Computed values

formula, symmetry, method, remark, result
D0c Pt3Al, -, MEAM (force field), doubtful, conventional cell volume (Z = 4) 231.7 Å³
bismuth trifluoride, "P63/mmc, no. 194", revPBE+D3, -, volume of the unit cell (8 atoms) 108.2 Å³
phosphorus trichloride, "Pnma, no. 62", r2SCAN+D4, -, volume of the unit cell (Z = 4) 455.2 Å³; volume per atom 28.45 Å³
GdNi4Cd2, "I4/mcm, no. 140", PBE+U, -, unit cell volume 465.6 Å³; number of formula units Z 4
cubic magnesium stannide, -, LAK, -, unit cell volume (Z = 4) 319.1 Å³
CuMgS2, "C2/m, no. 12", MACE-MPA-0 (machine-learned potential), -, unit cell volume 143.0 Å³; number of formula units Z 2; volume per atom 17.87 Å³
Cs2GeCl5Br, "I4mm, no. 107", PBEsol+D3, -, cell volume (Z = 2) 535.1 Å³
Sc2GeSiO7, "Cm, no. 8", DFT (r2SCAN), -, unit cell volume 263.3 Å³; number of atoms in the cell 22